DFT results

formula & symmetry & theory & result \\
\hline
hafnium selenide (HfSe$_3$) & Cmcm & rev-vdW-DF2 & conventional cell volume 379.7 Å³; number of atoms in the cell 16; volume per atom 23.73 Å³ \\
ZnGa$_2$GeN$_4$ & I$\bar{4}$2m & PET-MAD-S 1.6+D3(BJ) (machine-learned potential) & conventional cell volume (Z = 2) 179.7 Å³ \\
Ta$_5$Cr$_4$ intermetallic & I4/mmm & r2SCAN & conventional cell volume (18 atoms) 271.6 Å³ \\
cesium rubidium lithium bromide (CsRbLi$_2$Br$_4$) & Imm2 & r2SCAN & conventional cell volume 530.8 Å³; number of atoms in the cell 16 \\
TaO$_2$Cl$_2$ & Cmmm & r2SCAN+rVV10 & conventional cell volume 378.8 Å³; number of formula units Z 4 \\
mercury sulfide (HgS) & R3m & PET-OMat-S (machine-learned potential) & conventional cell volume (hexagonal axes) 486.0 Å³; number of formula units Z 9 \\
Ca2Pt2Al & Immm & r2SCAN & conventional cell volume 212.8 Å³; number of atoms in the cell 10 \\
NaAl(CO$_3$)$_2$ & R$\bar{3}$ & r2SCAN & conventional cell volume (hexagonal axes, Z = 3) 289.5 Å³ \\
Zn$_4$S$_3$Se & Pm & PBEsol & conventional cell volume (8 atoms) 160.1 Å³; volume per atom 20.01 Å³ \\
SmCoIn$_5$ intermetallic & P4/mmm & r2SCAN & conventional cell volume (7 atoms) 156.8 Å³ \\
dhcp Pd & P6$_3$/mmc & r2SCAN+rVV10 & conventional cell volume 58.95 Å³; number of atoms in the cell 4 \\
Pd9Al2Sn & P-3m1 & HISS & conventional cell volume 179.8 Å³; number of atoms in the cell 12; volume per atom 14.99 Å³ \\